When cubic Gd₂O₃ is calculated with HSEsol, the magnetic moment is 0.00 μB/formula unit.